Simulation summary

BaCaLaNbO6 (Cm) / SevenNet-0+D3(BJ) (machine-learned potential) / energy of mixing ΔE_mix (reference states: Ba2LaNbO6 and Ca2LaNbO6, both in space group C2/m): 17.64 meV atom⁻¹